1. Mg7In4 [P-6m2]: r2SCAN Mg–In nearest-neighbor distance 2.88 angstrom
2. trigonal LiTlReCl₆ [P3̄1c]: r²SCAN+rVV10 Re–Cl nearest-neighbor distance 2.36 angstrom, Li–Cl nearest-neighbor distance 2.53 angstrom, Tl–Cl nearest-neighbor distance 3.13 angstrom
3. tetragonal HfZrGa₆ [P4/mmm]: r2SCAN smallest gallium–gallium separation d_min 2.88 angstrom, Hf–Ga nearest-neighbor distance 2.88 angstrom, Zr–Ga nearest-neighbor distance 2.88 angstrom
4. orthorhombic Sc₃Pt₄Ge₄ [Immm]: r2SCAN Pt–Ge nearest-neighbor distance 2.44 angstrom, Sc–Ge nearest-neighbor distance 2.90 angstrom
5. hexagonal Sr₂Sn₃Bi₃ [P6̄2m]: r²SCAN+rVV10 smallest tin–tin separation d_min 3.03 angstrom, Sn–Bi nearest-neighbor distance 3.25 angstrom, Sr–Sn nearest-neighbor distance 3.43 angstrom
6. monoclinic Zn₆Ga₅Al [C2/m]: r2SCAN Zn–Al nearest-neighbor distance 2.64 angstrom, Zn–Ga nearest-neighbor distance 2.65 angstrom
7. rhombohedral Pt₂CuAu [R3̄m]: r2SCAN Pt–Cu nearest-neighbor distance 2.62 angstrom, smallest gold–gold separation d_min 2.77 angstrom
8. tetragonal Ba₂PdZn₄Si₃ [P4̄m2]: r2SCAN Pd–Zn nearest-neighbor distance 2.56 angstrom, Zn–Si nearest-neighbor distance 2.56 angstrom, Ba–Si nearest-neighbor distance 3.38 angstrom
9. monoclinic KAgSbBr₅ [C2/c]: r²SCAN+rVV10 Ag–Br nearest-neighbor distance 2.66 angstrom, Sb–Br nearest-neighbor distance 2.79 angstrom, K–Br nearest-neighbor distance 3.21 angstrom
10. tetragonal Rb₂InBr₅ [I4mm]: r²SCAN+rVV10 In–Br nearest-neighbor distance 2.51 angstrom, Rb–Br nearest-neighbor distance 3.65 angstrom
11. triclinic BaDyFe₄O₇ [P1]: r²SCAN+U Fe–O nearest-neighbor distance 1.89 angstrom, Dy–O nearest-neighbor distance 2.24 angstrom, Ba–O nearest-neighbor distance 2.70 angstrom
12. rhombohedral Y₂Co₃Ge [R3̄m]: r2SCAN smallest cobalt–cobalt separation d_min 2.55 angstrom, Co–Ge nearest-neighbor distance 2.65 angstrom, Y–Co nearest-neighbor distance 2.99 angstrom
13. monoclinic RbNaBi₂O₄ [C2]: r2SCAN Bi–O nearest-neighbor distance 2.08 angstrom, Na–O nearest-neighbor distance 2.39 angstrom, Rb–O nearest-neighbor distance 2.71 angstrom
14. monoclinic CdI₃ [C2]: r²SCAN+rVV10 Cd–I nearest-neighbor distance 2.80 angstrom, smallest iodine–iodine separation d_min 2.94 angstrom
15. Ni2Pd4Cu3 [C2/m]: r2SCAN smallest nickel–nickel separation d_min 2.44 angstrom, Ni–Pd nearest-neighbor distance 2.57 angstrom, Pd–Cu nearest-neighbor distance 2.58 angstrom
16. orthorhombic La₃RhBi [Cmcm]: r²SCAN+rVV10 La–Rh nearest-neighbor distance 2.81 angstrom, La–Bi nearest-neighbor distance 3.43 angstrom